crystal & system & method & remark & standard deviation over sites of the vertical level above valence band (charge +1 to 0) [eV] & standard deviation over sites of the vertical level above valence band (charge -2 to -1) [eV] \\
\hline
amorphous InGaZnO4 & O vacancy & HSE06 hybrid DFT & this method missed its lab check; a learned potential made the glass; only 2 of 12 sites gave a value & 0.07 & 0.48 \\